Q: What does MACE-MPA-0 (machine-learned potential) give for anti-La2O3-type Mg3Sb2 (+2% uniaxial deformation along [11-20], cell otherwise fixed)?
A: The strain energy is 2.074 meV per atom and the σ_uniaxial (tensile > 0) is 1.208 GPa.